Simulation summary

With HSE06 + spin-orbit coupling, we obtain for Al0.75Ga0.25N/Al0.625Ga0.375N on AlN(10−10) a conduction band offset of Al₀.₆₂₅Ga₀.₃₇₅N with respect to Al₀.₇₅Ga₀.₂₅N of -0.153 eV, a computed Eg(Al₀.₇₅Ga₀.₂₅N) of 4.989 eV and a computed Eg(Al₀.₆₂₅Ga₀.₃₇₅N) of 4.707 eV.